First-principles data

| Compound | Space group | Functional | Result |
|---|---|---|---|
| La3TiSb5 | P63/mcm | r²SCAN+rVV10 | majority-minus-minority spin polarisation of the current 0.0 %; root-mean-square band velocity at E_F 5.30 10⁵ m/s; smallest principal plasma frequency 1.96 eV; resistivity × mean free path (ρλ) 33.4 10⁻¹⁶ Ω m²; product of bulk resistivity and mean free path along the most favourable axis 18.4 10⁻¹⁶ Ω m²; ρ_0λ along the worst transport axis 56.5 10⁻¹⁶ Ω m² |
| Zr3Ga2 | P4/mbm | r2SCAN | majority-minus-minority spin polarisation of the current 0.0 %; smallest principal plasma frequency 2.08 eV; free-carrier plasma frequency along the direction where it is highest 2.46 eV; resistivity × mean free path (ρλ) 24.4 10⁻¹⁶ Ω m²; product of bulk resistivity and mean free path along the most favourable axis 21.9 10⁻¹⁶ Ω m²; ρ_0λ along the worst transport axis 31.8 10⁻¹⁶ Ω m² |